Simulation summary

With r2SCAN meta-GGA, we obtain for La2MgZrO6 (R-3) a slope of E_g versus pressure of 4.7 meV/GPa, a theoretical volume deformation potential of the band gap a_V of -0.69 eV, a theoretical rate of change of the minimum vertical gap with the natural logarithm of volume of -0.61 eV and a K of 148 GPa. With r2SCAN meta-GGA, we obtain for the Li1 N3 Zr2(0001) surface (#164) a specific surface energy of 0.8 J m⁻².